Calculated properties

Task: estimate the r2SCAN result for SrGaPbH (P3m1).
Answer: net magnetic moment 0.00 μB/formula unit

Q: What does r2SCAN+rVV10 give for FrAmTe₂ (R3̄m)?
A: The net magnetic moment is 6.0 μB/formula unit.

Task: estimate the r2SCAN+U result for perovskite NaMoO₃.
Answer: net magnetic moment 0.00 μB/formula unit

Task: estimate the HSE06 result for Cs₂HgSn (Cmcm).
Answer: net magnetic moment 0.00 μB/formula unit